[r2SCAN with HSE06 band edges] monoclinic Sr₂Bi₂O₂Se₃ (C2/m, monoclinic), F substitutional on O (F_{O}), defect formation energy minimized over growth conditions: formation energy at the VBM for charge state +1 = -0.31 eV, formation energy at the VBM for charge state 0 = 1.35 eV, formation energy at the VBM for charge state -1 = 2.47 eV
[GGA-PBEsol] Sr2Pd2In3 (C2/m), Cd substituting for In (4-fold site), 1 in 12: substitutional energy = 0.29 eV
[r2SCAN meta-GGA] cubic Ta₃PdAl₂C (Fd-3m, cubic) (remark: metallic, and in good metals electrons carry most of the heat): ratio of bulk to shear moduli (K/G) = 1.50, longitudinal sound velocity = 5.90 km s⁻¹, S-wave velocity V_S = 3.51 km s⁻¹, average speed of sound = 3.88 km s⁻¹, θ_D = 474 K, κ_L,min = 1.2 W/(m K)
[r2SCAN meta-GGA] tetragonal CeNi₂Sn₂ (I4/mmm, tetragonal): unsigned on-site spin magnetic moment (Ce, w/ SOC) = 0.99 μ_B
[PBEsol+DMFT at 562 K with U = 5.2 eV, J = 0.71 eV and a fixed double counting] Dy6Mn23 (Fm-3m), u: 5.2, j: 0.71, double counting: fixed, bands: pbesol, kelvin: 562 (remark: 4f levels left out): relative DMFT spectral weight of the magnetic ions at the poorer gap edge (taken as 0 for no gap or a gap set by a wide band) = 0.00 %
[r2SCAN meta-GGA] tetragonal Fe₂CuAl₃ (P4/mmm, tetragonal), uniaxially strained by -1.5% along [110]: net magnetic moment μ = 0.03 μB per atom
[r2SCAN meta-GGA] tetragonal Zr₂FePtSb₂ (I-42d, tetragonal), absolute temperature 300 K: frequency at which the normalised accumulated lattice thermal conductivity for 100 nm crystallites reaches 50% = 78 cm^-1, frequency at which the normalised accumulated lattice thermal conductivity for 100 nm crystallites reaches 90% = 178 cm^-1
[r2SCAN meta-GGA] Ho3Pt (Pnma): ρλ along the worst axis = 34.8 ×10⁻¹⁶ Ω m², spin polarization of the current = 0.0 %